DFT results

CdZn3Te4 (space group P-43m) / PBE+D3 / volume of the unit cell (8 atoms) 239.9 Å³
orthorhombic AuAg2 (space group Cmcm, orthorhombic) / r2SCAN-L / unit cell volume (12 atoms) 214.3 Å³ / volume per atom 17.86 Å³
orthorhombic ZnMg3CsP3 (space group Pmm2, orthorhombic) / r2SCAN / cell volume 193.8 Å³ / number of atoms in the cell 8
Fr2ZrO3 (space group Cmce) / PBEsol / cell volume V 1213 Å³ / number of atoms in the cell 48
GdY(PO4)2 (space group I-4m2) / r2SCAN / volume of the conventional unit cell 292.6 Å³ / number of atoms in the cell 24 / volume per atom 12.19 Å³
bcc Ta / r2SCAN / volume of the conventional unit cell 36.09 Å³ / number of atoms in the cell 2
trigonal NbSCl (space group P-3m1, trigonal) / r2SCAN+D4 / conventional cell volume (6 atoms) 118.8 Å³
orthorhombic AuIn3Ag12 (space group Fmm2, orthorhombic) / PBEsol / cell volume V 1116 Å³ / number of formula units Z 4